{"compound": "MnO(OH)", "space_group": "Pc", "method": "r2SCAN+U", "unit-cell volume [Å³]": 66.96, "number of formula units Z": 2}
{"compound": "MgRuNiGa intermetallic", "space_group": "F-43m", "method": "r²SCAN", "unit-cell volume [Å³]": 211.6, "number of formula units Z": 4}
{"compound": "PrRhIn5 intermetallic", "space_group": "P4/mmm", "method": "r²SCAN", "unit-cell volume [Å³]": 165.8, "number of atoms in the cell": 7}
{"compound": "MnIr4CuAl2 intermetallic", "space_group": "P4/mmm", "method": "PBEsol", "unit-cell volume [Å³]": 105.6, "number of atoms in the cell": 8, "volume per atom [Å³]": 13.20}
{"compound": "potassium tin oxide KSnO3", "space_group": "P4mm", "method": "HSE06", "unit-cell volume (Z = 1) [Å³]": 83.89, "volume per atom [Å³]": 16.78}
{"compound": "Sc2IrZn intermetallic", "space_group": "Fm-3m", "method": "r²SCAN", "unit-cell volume (16 atoms) [Å³]": 277.3}
{"compound": "WSTe", "space_group": "P-3m1", "method": "SevenNet-0+D3(BJ) (machine-learned potential)", "unit-cell volume [Å³]": 121.6, "number of atoms in the cell": 6}
{"compound": "yttrium tantalum boride YTaB4", "space_group": "P6/mmm", "method": "PBEsol", "unit-cell volume [Å³]": 60.87, "number of formula units Z": 1}
{"compound": "yttrium hafnium molybdenum oxide Y18HfMo5O36", "space_group": "P-3", "method": "r2SCAN+U", "unit-cell volume [Å³]": 856.8, "number of formula units Z": 1, "volume per atom [Å³]": 14.28}
{"compound": "Fe4Pt3Ni intermetallic", "space_group": "P4/mmm", "method": "PBEsol", "unit-cell volume [Å³]": 102.5, "number of formula units Z": 1}
{"compound": "Mg2Cu intermetallic", "space_group": "Fddd", "method": "r²SCAN", "unit-cell volume [Å³]": 851.5, "number of formula units Z": 16}
{"compound": "Pt3Al", "space_group": "I4/mcm", "method": "r²SCAN", "unit-cell volume (Z = 4) [Å³]": 236.0, "volume per atom [Å³]": 14.75}
{"compound": "bismuth tantalum selenide BiTaSe4", "space_group": "Cmmm", "method": "PBE", "unit-cell volume [Å³]": 345.9, "number of formula units Z": 2}
{"compound": "LiLaAg15Ga8Al7Se32", "space_group": "P2", "method": "HSEsol", "unit-cell volume [Å³]": 1561, "number of atoms in the cell": 64}
{"compound": "magnesium neptunium ruthenium oxide MgNpRuO6", "space_group": "P-1", "method": "r²SCAN", "unit-cell volume [Å³]": 210.8, "number of atoms in the cell": 18, "volume per atom [Å³]": 11.71}
{"compound": "GaAlO3", "space_group": "R3c", "method": "SevenNet-0 (machine-learned potential)", "unit-cell volume (hexagonal axes, Z = 6) [Å³]": 280.6}